Computed values

formula, symmetry, theory, nearest-neighbour H–C distance [angstrom], nearest-neighbour N–O distance [angstrom], closest C–C contact distance [angstrom], nearest-neighbour N–C distance [angstrom], nearest-neighbour C–S distance [angstrom], nearest-neighbour Zn–O distance [angstrom]
C8H8N2O2S4Zn, P-1, r²SCAN+rVV10, 1.08, 1.33, 1.35, 1.35, 1.70, 2.00